crystal  symmetry  case  method  result
GdScH2Cl4  P-6m2  -  r²SCAN+rVV10  ΔE$_{hull}$ 33 meV per atom; cohesive energy 4.26 eV per atom; theoretical density 3.90 g cm⁻³
Pmmn Cu3Al(100) on P21/m ZrS3(001)  -  -  r²SCAN+rVV10  shortest nearest-neighbor distance across the interface 2.29 Å; interface dipole potential step ΔV 0.09 eV
Pt$_{2}$Pd$_{3}$Rh$_{2}$  C2/m  -  r²SCAN  calculated band gap including spin-orbit coupling 0.00 eV
ordered Cs$_{0.5}$Rb$_{1.5}$CuSn  Pm  biaxially strained by +1% in the (010) plane  GGA-PBEsol  average DOS within approximately ±0.2 eV of the Fermi level 0.713 states/eV per atom; strain energy per atom 0.553 meV per atom; mean in-plane stress σ$_{∥}$ (positive = tensile) 0.264 GPa